First-principles data

Calculations on C₁₅H₁₃Cl₄N₃Zn (Imm2) with r2SCAN+rVV10 yield an energy separation between the two highest valence bands of 0.30 eV.
With r2SCAN+rVV10, we obtain for C₁₂H₂₀N₂O (P2₁) an energy separation between the two highest valence bands of 0.02 eV.
With r2SCAN meta-GGA, we obtain for CeMgS3 (P21/m) an energy separation between the two highest valence bands of 0.81 eV.
With r2SCAN+rVV10, we obtain for Cs2CaSnBr6 (Fm-3m) an energy separation between the two highest valence bands of 1.14 eV.
Calculations on Rb4Cd3Cl10 (I4/mmm) with r2SCAN+rVV10 yield an energy separation between the two highest valence bands of 0.00 eV.
With r2SCAN meta-GGA, we obtain for La₂ONBr (C2/m) an energy separation between the two highest valence bands of 0.10 eV.
Calculations on SrNdCuSe₂S (Cmcm) with r2SCAN meta-GGA yield an energy separation between the two highest valence bands of 0.00 eV.
Calculations on C₁₀H₅Ag₂N₃O₄ (Cc) with r2SCAN+rVV10 yield an energy separation between the two highest valence bands of 0.18 eV.
With r2SCAN meta-GGA, we obtain for FrUSbO6 (Imma) an energy separation between the two highest valence bands of 0.16 eV.
Calculations on CaZnGeO₄ (Cmcm) with r2SCAN meta-GGA yield an energy separation between the two highest valence bands of 0.12 eV.
Calculations on C₁₂H₇FeNO₃S₃ (P2₁) with r2SCAN+rVV10 yield an energy separation between the two highest valence bands of 0.07 eV.
Calculations on CsBa₂PaS₅ (Immm) with r2SCAN+rVV10 yield an energy separation between the two highest valence bands of 0.25 eV.
With r2SCAN+rVV10, we obtain for AcPaS₄ (P4/mmm) an energy separation between the two highest valence bands of 0.43 eV.
With r2SCAN meta-GGA, we obtain for BeAl₂S₄ (I4̄2m) an energy separation between the two highest valence bands of 0.00 eV.
With r2SCAN+rVV10, we obtain for C₈H₁₀O₃ (P1̄) an energy separation between the two highest valence bands of 0.10 eV.
With r2SCAN+rVV10, we obtain for C₆H₆AgLiN₄ (P2₁/c) an energy separation between the two highest valence bands of 0.00 eV.
Calculations on Rb₂Zn(CO₃)₂ (C2/m) with r2SCAN meta-GGA yield an energy separation between the two highest valence bands of 0.31 eV.
With r2SCAN+rVV10, we obtain for K₂LiTe₂ (C2/m) an energy separation between the two highest valence bands of 0.05 eV.
With r2SCAN meta-GGA, we obtain for ordered AlAs₀.₅P₀.₅ (I4̄2d) an energy separation between the two highest valence bands of 0.00 eV.
Calculations on Zr₂Ir₂BiSb (Pm) with r2SCAN meta-GGA yield an energy separation between the two highest valence bands of 0.00 eV.
Calculations on OsAl2 (I4/mmm) with r2SCAN meta-GGA yield an energy separation between the two highest valence bands of 2.40 eV.
Calculations on NaPbB5O9 (P21/c) with r2SCAN meta-GGA yield an energy separation between the two highest valence bands of 0.00 eV.
With r2SCAN+rVV10, we obtain for C₂₄H₂₂Br₆N₄O₂Pt (P1̄) an energy separation between the two highest valence bands of 0.00 eV.
Calculations on BaCuO2Br (Cmcm) with r2SCAN meta-GGA yield an energy separation between the two highest valence bands of 0.01 eV.
Calculations on FeP4 (C2/c) with r2SCAN meta-GGA yield an energy separation between the two highest valence bands of 0.00 eV.
Calculations on RbK2AsCl6 (R3) with r2SCAN+rVV10 yield an energy separation between the two highest valence bands of 0.85 eV.
Calculations on CsHBr₂ (I4/mcm) with r2SCAN+rVV10 yield an energy separation between the two highest valence bands of 0.00 eV.
Calculations on C₉H₁₀Br₂N₂O₃ (P1̄) with r2SCAN+rVV10 yield an energy separation between the two highest valence bands of 0.06 eV.
With r2SCAN+rVV10, we obtain for Ba₂AgGaS₄ (P2₁/c) an energy separation between the two highest valence bands of 0.00 eV.
Calculations on KLiTlCl₃ (P2₁/m) with r2SCAN+rVV10 yield an energy separation between the two highest valence bands of 0.22 eV.
Calculations on NaScSn₂F₈ (P1̄) with r2SCAN+rVV10 yield an energy separation between the two highest valence bands of 0.41 eV.
Calculations on BaGe₄O₉ (P321) with r2SCAN meta-GGA yield an energy separation between the two highest valence bands of 0.00 eV.